Computed values

Q: What does DFT (PBEsol) give for Al3P2Sb in P3m1 (-1.6% uniaxial strain along [11-20])?
A: The ΔE vs. the undeformed cell is 2.002 meV/atom and the uniaxial stress σ (positive in tension) is -1.702 GPa.

Task: estimate the PET-OMAD-S (machine-learned potential) result for CoCa8 in Fm-3m (-1.5% uniaxial strain along [110]).
Answer: ΔE vs. the undeformed cell 0.786 meV/atom and uniaxial stress σ (positive in tension) -0.457 GPa

Task: estimate the SevenNet-l3i5 (machine-learned potential) result for CuPdAsO in P4/nmm (+0.75% biaxial strain in the (001) plane).
Answer: ΔE vs. the undeformed cell 1.167 meV/atom and average in-plane stress (tensile positive) 1.441 GPa

Q: What does DFT (PBEsol) give for Ga4C3 in R-3m (-1.6% biaxial strain in the (0001) plane)?
A: The ΔE vs. the undeformed cell is 8.378 meV/atom and the average in-plane stress (tensile positive) is -7.071 GPa.

Q: What does DFT-LDA give for CsCl-type KH in Pm-3m (+2.4% biaxial strain in the (001) plane)?
A: The ΔE vs. the undeformed cell is 3.669 meV/atom and the average in-plane stress (tensile positive) is 1.372 GPa.

Task: estimate the DFT (PBEsol) result for ordered GaAs0.4Sb0.6 in I-4m2 (+0.8% uniaxial strain along [110]).
Answer: ΔE vs. the undeformed cell 0.293 meV/atom and uniaxial stress σ (positive in tension) 0.515 GPa

Q: What does DFT (r2SCAN) give for Al2In2Sc3N7 in R-3m (+2% biaxial strain in the (0001) plane)?
A: The ΔE vs. the undeformed cell is 13.40 meV/atom and the average in-plane stress (tensile positive) is 9.565 GPa.

Q: What does EAM (force field) give for Ni3Pt5Fe2 in C2/m (-1% uniaxial strain along [010])?
A: The ΔE vs. the undeformed cell is 0.287 meV/atom and the uniaxial stress σ (positive in tension) is -0.716 GPa.

Task: estimate the AM05 result for Li5HCl4 in I4/mmm (+2% uniaxial strain along [110], other dimensions held).
Answer: ΔE vs. the undeformed cell 1.051 meV/atom and uniaxial stress σ (positive in tension) 1.042 GPa

Task: estimate the PET-MAD-S 1.6+D3(BJ) (machine-learned potential) result for tetragonal PbTiO3 in P4mm (-1% biaxial strain in the (110) plane) (remark: doubtful: it relaxed to a cell whose proportions differ from the given one's by over 8%).
Answer: ΔE vs. the undeformed cell 1.620 meV/atom and average in-plane stress (tensile positive) -2.098 GPa

Q: What does DFT (r2SCAN) give for baddeleyite TiO2 (+1.5% biaxial strain in the (001) plane)?
A: The ΔE vs. the undeformed cell is 5.302 meV/atom and the average in-plane stress (tensile positive) is 5.597 GPa.

Q: What does DFT (PBEsol) give for Ga4NP3 in P3m1 (+1% uniaxial strain along [1-100])?
A: The ΔE vs. the undeformed cell is 0.616 meV/atom and the uniaxial stress σ (positive in tension) is 1.201 GPa.

Task: estimate the rigid-ion Morse (force field) result for TiCaGe2O7 in C2 (+0.5% biaxial strain in the (001) plane).
Answer: ΔE vs. the undeformed cell 0.393 meV/atom and average in-plane stress (tensile positive) 0.992 GPa

Q: What does DFT-LDA give for orthorhombic SnSe in Pnma (+1.6% uniaxial strain along [100])?
A: The ΔE vs. the undeformed cell is 1.157 meV/atom and the uniaxial stress σ (positive in tension) is 0.863 GPa.

Task: estimate the rVV10 result for tetradymite-type Bi2Te2Se in R-3m (+3.6% shear strain between [11-20] and [1-100]).
Answer: ΔE vs. the undeformed cell 3.592 meV/atom and shear stress τ 0.935 GPa

Task: estimate the MACE-MPA-0 (machine-learned potential) result for Mn6NiBi2 in P-62m (-1% biaxial strain in the (10-10) plane).
Answer: ΔE vs. the undeformed cell 0.608 meV/atom and average in-plane stress (tensile positive) -0.639 GPa

Task: estimate the MACE-MPA-0 (machine-learned potential) result for HfGeO4 in Cmmm (+3% biaxial strain in the (001) plane).
Answer: ΔE vs. the undeformed cell 18.80 meV/atom and average in-plane stress (tensile positive) 8.571 GPa

Task: estimate the DFT (PBEsol) result for delafossite GaAgO2 in R-3m (+2% uniaxial strain along [11-20], other dimensions held).
Answer: ΔE vs. the undeformed cell 3.452 meV/atom and uniaxial stress σ (positive in tension) 4.520 GPa

Q: What does r2SCAN+SOC give for M-TaYO4 (+3% uniaxial strain along [100], other dimensions held)?
A: The ΔE vs. the undeformed cell is 8.838 meV/atom and the uniaxial stress σ (positive in tension) is 7.225 GPa.

Task: estimate the EAM (force field) result for TaTi5 in P-62m (-1.2% uniaxial strain along [0001]).
Answer: ΔE vs. the undeformed cell 1.492 meV/atom and uniaxial stress σ (positive in tension) -2.106 GPa

Task: estimate the MACE-MPA-0+D3(BJ) (machine-learned potential) result for TiNBr in R-3m (-2% uniaxial strain along [11-20]).
Answer: ΔE vs. the undeformed cell 2.127 meV/atom and uniaxial stress σ (positive in tension) -2.066 GPa

Task: estimate the PET-OMAD-S (machine-learned potential) result for TiMg2O4 in Imma (-2.4% biaxial strain in the (010) plane, other dimensions held).
Answer: ΔE vs. the undeformed cell 13.71 meV/atom and average in-plane stress (tensile positive) -8.899 GPa

Task: estimate the PET-OMAD-S (machine-learned potential) result for GeSi13 in Cm (+1.6% uniaxial strain along [010], other dimensions held).
Answer: ΔE vs. the undeformed cell 2.444 meV/atom and uniaxial stress σ (positive in tension) 2.420 GPa

Task: estimate the DFT (PBEsol) result for SnNa2TeO6 in R3 (-1% uniaxial strain along [0001]).
Answer: ΔE vs. the undeformed cell 0.330 meV/atom and uniaxial stress σ (positive in tension) -0.805 GPa

Task: estimate the DFT (PBEsol) result for a 2D sheet of Mo2S2SeTe (+0.8% biaxial strain in its plane).
Answer: ΔE vs. the undeformed cell 1.533 meV/atom and average in-plane stress (tensile positive) 1.113 N/m

Task: estimate the PET-OMat-S (machine-learned potential) result for CrCu2SiSe4 in Pmn21 (+1.2% biaxial strain in the (100) plane).
Answer: ΔE vs. the undeformed cell 1.763 meV/atom and average in-plane stress (tensile positive) 1.028 GPa

Task: estimate the SG4 result for CuPN2 in I-42d (+1.5% uniaxial strain along [110]).
Answer: ΔE vs. the undeformed cell 1.677 meV/atom and uniaxial stress σ (positive in tension) 3.924 GPa

Task: estimate the hybrid DFT (HSE06) result for GeSi8C in R3m (+1.5% biaxial strain in the (10-10) plane, other dimensions held).
Answer: ΔE vs. the undeformed cell 6.497 meV/atom and average in-plane stress (tensile positive) 3.681 GPa

Q: What does PET-OMAD-S (machine-learned potential) give for HfSnSiGeO7 in P1 (-3.6% uniaxial strain along [001])?
A: The ΔE vs. the undeformed cell is 4.863 meV/atom and the uniaxial stress σ (positive in tension) is -3.231 GPa.

Task: estimate the BEEF-vdW result for SbNO in Cc (+1% biaxial strain in the (001) plane, other dimensions held).
Answer: ΔE vs. the undeformed cell 0.445 meV/atom and average in-plane stress (tensile positive) 0.528 GPa

Task: estimate the DFT (r2SCAN) result for Ba3B2Ti3O12 in P-62m (+1.6% biaxial strain in the (0001) plane, other dimensions held).
Answer: ΔE vs. the undeformed cell 6.812 meV/atom and average in-plane stress (tensile positive) 5.080 GPa

Q: What does DFT (r2SCAN) give for tetragonal scheelite VBiO4 in I41/a (-1% uniaxial strain along [001])?
A: The ΔE vs. the undeformed cell is 0.505 meV/atom and the uniaxial stress σ (positive in tension) is -1.278 GPa.